Simulation summary

According to DFT-r2SCAN, Bi2OS2 (space group P4/nmm) has a density-of-states mass of the electrons of 1.50 mₑ, an electron mass in the lightest direction of 0.17 mₑ, an electron mass in the heaviest direction of 24.61 mₑ, an electrons' distance to the next band at their edge of 0.16 eV, a density-of-states mass of the holes of 1.25 mₑ and a hole mass in the lightest direction of 0.16 mₑ.
At the DFT-r2SCAN level, double perovskite Cs2CuSbCl6 shows a density-of-states mass of the electrons of 0.912 mₑ, an electron mass in the lightest direction of 0.365 mₑ, an electron mass in the heaviest direction of 0.365 mₑ, an electrons' distance to the next band at their edge of 2.13 eV, a density-of-states mass of the holes of 1.493 mₑ and a hole mass in the lightest direction of 0.551 mₑ.
According to r²SCAN+rVV10, InGa2Se3 (space group P1, #1) has a density-of-states mass of the electrons of 0.14 mₑ, an electron mass in the lightest direction of 0.14 mₑ, an electron mass in the heaviest direction of 0.14 mₑ, an electrons' distance to the next band at their edge of 0.74 eV, a density-of-states mass of the holes of 0.71 mₑ and a hole mass in the lightest direction of 0.14 mₑ.
At the DFT-r2SCAN level, Ac2ZnO4 (space group Cmce, #64) shows a density-of-states mass of the electrons of 0.62 mₑ, an electron mass in the lightest direction of 0.48 mₑ, an electron mass in the heaviest direction of 0.91 mₑ, an electrons' distance to the next band at their edge of 1.20 eV, a density-of-states mass of the holes of 2.12 mₑ and a hole mass in the lightest direction of 0.47 mₑ.
According to DFT-r2SCAN, Li2SiO3 (space group Cmc21, #36) has a density-of-states mass of the electrons of 0.56 mₑ, an electron mass in the lightest direction of 0.52 mₑ, an electron mass in the heaviest direction of 0.63 mₑ, an electrons' distance to the next band at their edge of 3.50 eV, a density-of-states mass of the holes of 4.78 mₑ and a hole mass in the lightest direction of 2.18 mₑ.
According to r²SCAN+rVV10, Ge11Si3 (space group R3, #146) has a density-of-states mass of the electrons of 1.22 mₑ, an electron mass in the lightest direction of 0.23 mₑ, an electron mass in the heaviest direction of 0.25 mₑ, an electrons' distance to the next band at their edge of 0.73 eV, a density-of-states mass of the holes of 0.85 mₑ and a hole mass in the lightest direction of 0.24 mₑ.
According to DFT-r2SCAN, Sr2ZnTeO6 (space group C2/m, #12) has a density-of-states mass of the electrons of 0.36 mₑ, an electron mass in the lightest direction of 0.33 mₑ, an electron mass in the heaviest direction of 0.39 mₑ, an electrons' distance to the next band at their edge of 4.03 eV, a density-of-states mass of the holes of 4.97 mₑ and a hole mass in the lightest direction of 1.15 mₑ.
According to r²SCAN+rVV10, Cu2TeBr6 (space group R-3, #148) has a density-of-states mass of the electrons of 1.82 mₑ, an electron mass in the lightest direction of 0.61 mₑ, an electron mass in the heaviest direction of 6.92 mₑ, an electrons' distance to the next band at their edge of 0.38 eV, a density-of-states mass of the holes of 13.16 mₑ and a hole mass in the lightest direction of 3.35 mₑ.
At the r²SCAN+rVV10 level, Na2Li(SH)3 (space group Cm, #8) shows a density-of-states mass of the electrons of 0.49 mₑ, an electron mass in the lightest direction of 0.38 mₑ, an electron mass in the heaviest direction of 0.67 mₑ, an electrons' distance to the next band at their edge of 0.69 eV, a density-of-states mass of the holes of 2.91 mₑ and a hole mass in the lightest direction of 1.02 mₑ.
At the r²SCAN+D4 level, Sb3AsO2S4 (space group P21, #4) shows a density-of-states mass of the electrons of 2.05 mₑ, an electrons' least distance to the next band, among the states near their edge of 0.00 eV, an electron mass in the lightest direction of 0.19 mₑ, an electrons' distance to the next band at their edge of 0.00 eV, a density-of-states mass of the holes of 1.98 mₑ and a holes' least distance to the next band, among the states near their edge of 0.00 eV.
According to DFT-r2SCAN, Sr2MgTeO6 (space group I4/m, #87) has a density-of-states mass of the electrons of 0.44 mₑ, an electron mass in the lightest direction of 0.43 mₑ, an electron mass in the heaviest direction of 0.47 mₑ, an electrons' distance to the next band at their edge of 2.66 eV, a density-of-states mass of the holes of 7.09 mₑ and a hole mass in the lightest direction of 1.15 mₑ.
At the DFT-r2SCAN level, α-SrAl2O4 shows a density-of-states mass of the electrons of 0.44 mₑ, an electron mass in the lightest direction of 0.43 mₑ, an electron mass in the heaviest direction of 0.46 mₑ, an electrons' distance to the next band at their edge of 2.15 eV, a density-of-states mass of the holes of 5.68 mₑ and a hole mass in the lightest direction of 4.73 mₑ.